Simulation summary

PET-OMAD-S+D3(BJ) (machine-learned potential) gives AlGa3S4Cl4 in Cm a min. optical phonon freq. at Γ (imag. as negative) of 59.21 cm-1. r2SCAN gives In6PSb5 in C222 (+2.25% shear strain between [100] and [010]) a min. optical phonon freq. at Γ (imag. as negative) of 40.35 cm-1. PET-OMAD-S (machine-learned potential) predicts that Zn2CuGe in Pmm2, no. 25 (remark: doubtful: it relaxed to a cell whose proportions differ from the given one's by over 8%) has a min. optical phonon freq. at Γ (imag. as negative) of 55.89 cm-1. r2SCAN gives CuBa2O2F in R-3m, no. 166 a min. optical phonon freq. at Γ (imag. as negative) of 49.06 cm-1, a direction-averaged lattice contribution to the thermal conductivity at 300 K of 1.254 W/m·K, a lattice contribution to the thermal conductivity normal to the c axis at 300 K of 1.127 W/m·K, a c-axis component of the lattice thermal conductivity tensor at 300 K of 1.507 W/m·K and an average κ_L at 300 K (isotopically pure) of 1.255 W/m·K. PBEsol predicts that GeSi8C in R3m has a min. optical phonon freq. at Γ (imag. as negative) of 67.60 cm-1. r2SCAN predicts that InLi2I3 in P-4m2, no. 115 (at 4 GPa) has a min. optical phonon freq. at Γ (imag. as negative) of 22.06 cm-1, a relative permittivity ε_r (electronic contribution, averaged over directions) of 4.773, a mean long-wavelength refractive index of 2.185 and a refractive index difference n_e − n_o of -0.134. rVV10 predicts that Ti3S2Se4 in P3m1, no. 156 (-0.5% biaxial strain in the (0001) plane) has a min. optical phonon freq. at Γ (imag. as negative) of 24.91 cm-1. PBEsol gives IrRu3GeSi3 in R3, no. 146 a min. optical phonon freq. at Γ (imag. as negative) of 111.9 cm-1. PET-MAD-S 1.6 (machine-learned potential) gives Cu4PdSr in P-6m2, no. 187 a min. optical phonon freq. at Γ (imag. as negative) of 80.74 cm-1. rVV10 predicts that Mo3TiS4Te4 in P3m1, no. 156 (+1% uniaxial strain along [11-20], other dimensions held) has a min. optical phonon freq. at Γ (imag. as negative) of 13.63 cm-1. PET-OMat-S (machine-learned potential) predicts that CdRu2Hf in P4/mmm, no. 123 has a min. optical phonon freq. at Γ (imag. as negative) of 77.90 cm-1. HSE06 gives CaSrNI in R-3m, no. 166 a min. optical phonon freq. at Γ (imag. as negative) of 47.36 cm-1. r2SCAN predicts that zircon-type HfSiO4 (+2% biaxial strain in the (110) plane) has a min. optical phonon freq. at Γ (imag. as negative) of 140.3 cm-1. PBEsol predicts that FeAlSr6O2 in Fm-3m, no. 225 (-1.5% uniaxial strain along [111]) has a min. optical phonon freq. at Γ (imag. as negative) of -37.29 cm-1. HSE06 predicts that GaAuSe2 in P42/m, no. 84 has a min. optical phonon freq. at Γ (imag. as negative) of 44.12 cm-1. rVV10 predicts that Hf2Se3Te in P3m1 (-0.75% uniaxial strain along [1-100]) has a min. optical phonon freq. at Γ (imag. as negative) of 20.56 cm-1.